formula, symmetry, method, remark, top optical phonon [cm⁻¹]
Na₄Sn₃O₈, "P4₁32, cubic", r²SCAN, without LO-TO splitting, 604
ZrRuNb2N4, P-6m2, r²SCAN, without LO-TO splitting, 640